Compound & Space group & System & Theory & Remark & Average V–O bond length [angstrom] & Average Ti–O bond length [angstrom] \\
\hline
V$_{0.125}$Ti$_{0.875}$O$_2$ & P4$_2$/mnm & random alloy & r²SCAN+U & The cell didn't keep the structure that is given, since the atoms of one kind of site moved 0.10 Å together, so its values are those of a distorted form & 1.94 & 1.96 \\